Calculated properties

Task: estimate the PBEsol+DMFT result for RhCo3Ag2 (space group Amm2).
Answer: largest lasting moment of a d shell in the paramagnet 1.623 μB and largest instantaneous moment of a d shell 1.869 μB

Q: What does PBEsol+DMFT give for Ir<sub>2</sub>NbHfCa (space group #119)?
A: The largest lasting moment of a d shell in the paramagnet is 0.122 μB, the largest instantaneous moment of a d shell is 1.746 μB and the mass enhancement of the quasiparticles is 1.051.

Q: What does PBEsol+DMFT give for Ta substituting for Mn in Heusler MnCo2Si (space group Fm-3m) (1 in 8)?
A: The largest lasting moment of a d shell in the paramagnet is 3.300 μB and the largest instantaneous moment of a d shell is 3.502 μB.

Q: What does PBEsol+DMFT give for Zr2Ni2Sn (space group P42/mnm)?
A: The largest lasting moment of a d shell in the paramagnet is 0.041 μB, the largest instantaneous moment of a d shell is 1.030 μB and the mass enhancement of the quasiparticles is 1.093.